Task: estimate the r2SCAN+rVV10 result for AgCuGe2Te4 (Fmm2).
Answer: modulus of rigidity 15.8 GPa, Young's modulus of elasticity 41.7 GPa, Poisson's ratio (μ) 0.32, density ρ 6.03 g/cc, bulk modulus of elasticity 31.7 GPa and A<sub>U</sub> 2.5

Q: What does r²SCAN give for InGeTaO<sub>6</sub> (P-31c, #163)?
A: The m<sub>e</sub>* (DOS) is 0.42 mₑ, the N<sub>c</sub> at 300 K is 6.8e+18 cm⁻³, the energy separation between the two lowest conduction bands is 0.16 eV, the effective mass (holes) is 3.5 mₑ, the m<sub>dh</sub>* is 13 mₑ and the effective density of states for holes at T = 300 K is 1.1e+21 cm⁻³.

Q: What does r²SCAN give for YSc<sub>2</sub>Pt<sub>9</sub> (P4/mmm, #123)?
A: The R at λ = 450 nm is 64 %, the R at λ = 550 nm is 61 %, the R at λ = 633 nm is 53 % and the R at λ = 650 nm is 52 %.

Q: What does r2SCAN+rVV10 give for B1 CdO(100) on trigonal BaMg<sub>2</sub>Bi<sub>2</sub>(10-11)?
A: The interface separation energy is 0.99 J m⁻² and the minimum interfacial distance is 1.99 Å.

Task: estimate the r2SCAN+rVV10 result for LiGaHfBr<sub>6</sub> (P-31c, #163).
Answer: hole effective mass m<sub>h</sub>* in the (001) plane 0.69 mₑ and hole effective mass along [001] 0.58 mₑ

Task: estimate the r2SCAN+U+rVV10 shifted to the HSE06 gap result for VBr3 (C2/c).
Answer: refractive index at 589 nm for light polarized at 26° to a 2.11, refractive index along the b axis at 589 nm 2.17 and refractive index at 589 nm at 27° to the c axis 2.36

Q: What does r²SCAN give for BaSrH<sub>2</sub>F<sub>6</sub> (C2/c, #15)?
A: The conduction-band effective mass is 0.52 mₑ.

Q: What does HSE06 give for CsSrVBr6 (P312)?
A: The theoretical minimum vertical gap between the valence and conduction bands is 2.86 eV.

Task: estimate the MACE-MPA-0 (machine-learned potential) result for HfZrNi<sub>8</sub>As<sub>4</sub> (Cmmm, #65) (+2% equibiaxial strain in (100)).
Answer: E<sub>strained</sub> − E<sub>unstrained</sub> 8.324 meV atom⁻¹ and average in-plane stress (tensile positive) 4.802 GPa

Q: What does MACE-MPA-0 (machine-learned potential) give for MgCdSe<sub>2</sub> (C2/m, #12)?
A: The atomic volume is 22.4 Å^3/atom.

Task: estimate the GW (G0W0 from r2SCAN) result for Mg<sub>2</sub>HgZnS<sub>4</sub> (I-42m, #121).
Answer: theoretical minimum vertical gap between the valence and conduction bands 3.30 eV, renormalisation factor Z at the valence-band maximum 0.77, quasiparticle residue at the bottom of the conduction band 0.80, theoretical fundamental gap including spin–orbit effects 3.28 eV and theoretical lowest direct energy gap with spin–orbit effects 3.28 eV

Task: estimate the r²SCAN result for SrCaRhCu (Amm2, #38).
Answer: theoretical band gap 0.00 eV

Q: What does PBEsol give for Al<sub>3</sub>P<sub>2</sub>As (Imm2, #44) ((001) biaxial strain, ε<sub>∥</sub> = +1.6%, ε<sub>⊥</sub> = 0)?
A: The E<sub>strained</sub> − E<sub>unstrained</sub> is 5.920 meV atom⁻¹ and the average in-plane stress (tensile positive) is 2.749 GPa.

Q: What does r2SCAN+U shifted to the HSE06 gap give for Ce<sub>3</sub>CmZr<sub>4</sub>O<sub>14</sub> (R-3m, #166)?
A: The refractive index extrapolated to infinite wavelength is 2.03, the high-frequency dielectric constant is 4.12, the refractive index at 589 nm is 2.07, the long-wavelength refractive-index anisotropy is 0.007, the birefringence (λ = 589 nm) is 0.008 and the Abbe number is 37.

Task: estimate the r2SCAN+rVV10 with HSE06 band edges result for the CaFI/arsenene vdW heterojunction.
Answer: CBM of the top layer relative to the bottom layer 1.73 eV

Task: estimate the r2SCAN+rVV10 result for C<sub>14</sub>H<sub>22</sub>N<sub>2</sub>Sn (Cmcm, #63).
Answer: energy above the hull (EAH) 113 meV atom⁻¹, crystal binding energy relative to isolated atoms 4.51 eV per atom, density ρ 1.62 g/cc and formation enthalpy with spin-orbit coupling -0.094 eV per atom